Compound; Space group; Method; Result
orthorhombic MoBr₂Cl₂; Immm, No. 71; r2SCAN+D4; "maximum atomic magnetic moment μ_max 0.74 Bohr magnetons; magnetization 0.09 T; energy of the lowest non-ferromagnetic order relative to the ferromagnetic state 8 meV per magnetic atom"
rhombohedral Sc₂SeO; R3̄m, No. 166; MACE-MPA-0 (machine-learned potential); lowest optical phonon frequency at Γ (imaginary shown as negative) 142.1 1/cm
monoclinic Rb₃Na₂OsO₆; C2/m, No. 12; r2SCAN; atomic volume 15.6 Å^3/atom
Ca8Mg2Zn; C2/m; r2SCAN; "average QTAIM atomic volume of Ca 21.4 Å3; average QTAIM atomic volume of Mg 74.1 Å3; average QTAIM atomic volume of Zn 69.1 Å3"
trigonal Ra₃MnNb₂O₉; P3̄m1, No. 164; r2SCAN+U; "E above hull 0.0 meV per atom; ρ 8.05 g/cm3; ΔHf (incl. SOC) -3.077 eV/atom"
tetragonal Cs₂NiF₄; I4/mmm, No. 139; HSE06; K0 30 GPa
Hf2MnAu; P4/mmm; HSE12s; calculated VBM–CBM gap 0.00 eV
BaSr2Cr2O8; C2; HSE06; largest absolute integrated magnetization in any Cr atomic sphere 0.78 Bohr magnetons